Simulation summary

Q: What does PET-OMat-S (machine-learned potential) give for Hf2ZrCo4Ge2Si2 (Immm, #71)?
A: The unit-cell volume is 316.4 Å³, the number of formula units Z is 2 and the volume per atom is 14.38 Å³.